Computed values

Crystal; Space group; Case; Theory; Frequency at 50% cumulative lattice thermal conductivity [cm-1]; Frequency at 90% cumulative lattice thermal conductivity [cm-1]
AgZnInTe3; Cm; temp. 300 K; r2SCAN+rVV10; 22; 62
CaScGaS4; Imma; temp. 300 K; r2SCAN meta-GGA; 57; 147
Mn2PdO6; C2/m; temp. 600 K; r2SCAN+U+rVV10; 125; 268
Al2Te2Se; Imm2; at 300 K; r2SCAN+rVV10; 43; 93
Ca(PF6)F; P-1; at 300 K; r2SCAN meta-GGA; 55; 312
wurtzite-derived Mg2SbN3; -; temp. 300 K; r2SCAN meta-GGA; 69; 211
ordered MoTe0.5Se1.5; P3m1; temp. 600 K; r2SCAN+rVV10; 61; 120
double perovskite Sr2CaTeO6; -; temp. 300 K; r2SCAN meta-GGA; 57; 148
La2MgPdO6; P21/c; at 600 K; r2SCAN meta-GGA; 53; 193
inverse spinel nickel(II) aluminate; P4_122; temp. 300 K; r2SCAN+U; 92; 166
Pb2CdO2Br2; C2/m; at 300 K; r2SCAN+rVV10; 35; 116
double perovskite Nd2NiMnO6; -; temp. 600 K; r2SCAN+U; 56; 205